{"compound": "Ti2IClBr4", "space_group": "Pm", "system": "on the lattice of Zr2IClBr4", "method": "PBEsol+DMFT", "electronic heat capacity coefficient γ [mJ/(mol K²)]": 64.504}
{"compound": "1T-VSeS", "system": "superlattice with 1/1 periodicity", "method": "PBEsol+DMFT", "electronic heat capacity coefficient γ [mJ/(mol K²)]": 9.738}
{"compound": "V₆O", "space_group": "P3̄1m", "method": "PBEsol+DMFT", "electronic heat capacity coefficient γ [mJ/(mol K²)]": 35.119}
{"compound": "Cr(PO₄)F", "space_group": "C2/c", "method": "r²SCAN+U", "isochoric heat capacity (50 K) [J/(mol K)]": 12.6, "isochoric heat capacity (100 K) [J/(mol K)]": 40.6, "isochoric heat capacity (200 K) [J/(mol K)]": 87.5, "isochoric heat capacity (298 K) [J/(mol K)]": 116.2, "isochoric heat capacity (600 K) [J/(mol K)]": 153.3, "isochoric heat capacity (1000 K) [J/(mol K)]": 165.9}
{"compound": "quadruple perovskite SmCu₃Fe₄O₁₂", "method": "r²SCAN+U", "isochoric heat capacity (50 K) [J/(mol K)]": 40, "isochoric heat capacity (100 K) [J/(mol K)]": 136, "isochoric heat capacity (200 K) [J/(mol K)]": 296, "isochoric heat capacity (298 K) [J/(mol K)]": 380, "isochoric heat capacity (600 K) [J/(mol K)]": 464, "isochoric heat capacity (1000 K) [J/(mol K)]": 486}
{"compound": "Yb₅Ge₃", "space_group": "P6₃/mcm", "method": "r2SCAN", "energy above hull [meV/atom]": 17, "cohesive energy [eV/atom]": 3.49, "states at Fermi level [per eV per atom]": 2.69, "unenhanced Sommerfeld coefficient [mJ/(mol K²)]": 50.64, "density [g/cm³]": 8.71, "formation energy with spin-orbit coupling [eV/atom]": -0.803}
{"compound": "TiCoNiAl", "space_group": "Pmmm", "method": "PBEsol+DMFT", "electronic heat capacity coefficient γ [mJ/(mol K²)]": 9.756}
{"compound": "Na₃Ag₄F₈", "space_group": "C2/m", "method": "r2SCAN", "energy above hull [meV/atom]": 48, "cohesive energy [eV/atom]": 3.32, "states at Fermi level [per eV per atom]": 0.51, "unenhanced Sommerfeld coefficient [mJ/(mol K²)]": 18.0, "density [g/cm³]": 5.03}
{"compound": "La₆RhIr₂N", "space_group": "R3", "method": "r2SCAN", "energy above hull [meV/atom]": 98, "cohesive energy [eV/atom]": 5.59, "states at Fermi level [per eV per atom]": 0.35, "unenhanced Sommerfeld coefficient [mJ/(mol K²)]": 8.3, "density [g/cm³]": 7.92, "formation energy with spin-orbit coupling [eV/atom]": -0.767}
{"compound": "Y₂Ni", "space_group": "Cmc2₁", "method": "r2SCAN", "energy above hull [meV/atom]": 45, "cohesive energy [eV/atom]": 4.51, "states at Fermi level [per eV per atom]": 0.97, "unenhanced Sommerfeld coefficient [mJ/(mol K²)]": 6.87, "density [g/cm³]": 5.35}
{"compound": "NiPt₃", "space_group": "I4/mmm", "method": "r2SCAN", "energy above hull [meV/atom]": 40, "cohesive energy [eV/atom]": 5.49, "states at Fermi level [per eV per atom]": 1.24, "unenhanced Sommerfeld coefficient [mJ/(mol K²)]": 11.68, "density [g/cm³]": 18.67, "formation energy with spin-orbit coupling [eV/atom]": -0.056}
{"compound": "W5Co", "space_group": "Cmmm", "method": "PBEsol+DMFT", "electronic heat capacity coefficient γ [mJ/(mol K²)]": 40.776}
{"compound": "Ag₂InBSe₄", "space_group": "I4̄", "method": "r2SCAN", "isochoric heat capacity (50 K) [J/(mol K)]": 79.2, "isochoric heat capacity (100 K) [J/(mol K)]": 131.2, "isochoric heat capacity (200 K) [J/(mol K)]": 168.8, "isochoric heat capacity (298 K) [J/(mol K)]": 182.4, "isochoric heat capacity (600 K) [J/(mol K)]": 194.4, "isochoric heat capacity (1000 K) [J/(mol K)]": 197.6}
{"compound": "La₂SnO₂S₃", "space_group": "Pnma", "method": "r2SCAN", "density at 300 K [g/cm³]": 5.17, "static bulk modulus [GPa]": 68, "bulk modulus at 0 K [GPa]": 67, "bulk modulus at 300 K [GPa]": 65, "heat capacity at constant pressure at 300 K [J/(mol K)]": 180.8, "specific heat at 300 K [J/(g K)]": 0.344, "experimental value": "La2SnO2S3 (orthorhombic): density 5.37 g/cm³ (single crystal, calculated from lattice parameters)"}
{"compound": "cubic Cs₂TlAgCl₆", "method": "r²SCAN+rVV10", "energy above hull [meV/atom]": 0.0, "cohesive energy [eV/atom]": 3.05, "states at Fermi level [per eV per atom]": 0.03, "unenhanced Sommerfeld coefficient [mJ/(mol K²)]": 0.7, "density [g/cm³]": 4.52, "formation energy with spin-orbit coupling [eV/atom]": -1.545}
{"compound": "wadsleyite (Mg₂SiO₄)", "space_group": "Imma", "method": "r2SCAN", "isochoric heat capacity (50 K) [J/(mol K)]": 3.5, "isochoric heat capacity (100 K) [J/(mol K)]": 26.6, "isochoric heat capacity (200 K) [J/(mol K)]": 81.2, "isochoric heat capacity (298 K) [J/(mol K)]": 114.8, "isochoric heat capacity (600 K) [J/(mol K)]": 154.7, "isochoric heat capacity (1000 K) [J/(mol K)]": 166.6, "experimental value": "heat capacity 116.3 J/(mol K) (wadsleyite (β), 298 K, calorimetry)"}